Q: What does r2SCAN meta-GGA give for the (001) surface of CuAl3As2Se2 (space group P-4m2) (ending in half a plane of Cu over Se, from the bulk band edges)?
A: The surface ionization potential (IP) is 4.89 eV.